Computed values

- CrCoNiRh (Pmmm): r2SCAN meta-GGA stiffness matrix element C$_{11}$ 261 GPa, stiffness matrix element C$_{12}$ 117 GPa, stiffness matrix element C$_{13}$ 127 GPa, stiffness matrix element C$_{22}$ 299 GPa, stiffness matrix element C$_{23}$ 155 GPa, stiffness matrix element C$_{33}$ 305 GPa
- Ba$_2$Ag$_2$SbP (P-6m2, No. 187), 300 K: r²SCAN+rVV10 (remark: These force constants put the top of the spectrum at 240 cm⁻¹, where frozen waves give 228, so the fit is doubtful) phonon frequency at 50% of cumulative κ$_{lat}$ (grain size 100 nm) 53 cm⁻¹, phonon frequency at 90% of cumulative κ$_{lat}$ (grain size 100 nm) 102 cm⁻¹
- KLaS$_2$ (R-3m, No. 166), electrons in the conduction band: r²SCAN + SOC Seebeck coefficient S at T = 300 K and doping concentration 1e+18 cm⁻³ -557 μV/K, Seebeck coefficient S at T = 300 K and doping concentration 1e+19 cm⁻³ -360 μV/K, Seebeck coefficient S at T = 300 K and doping concentration 1e+20 cm⁻³ -174 μV/K, Seebeck coefficient S at T = 300 K and doping concentration 1e+21 cm⁻³ -50 μV/K
- TaP (P-62m, No. 189): HSE06 hybrid DFT density of states N(E) averaged over approximately E$_F$ ± 0.2 eV 0.275 states/eV per atom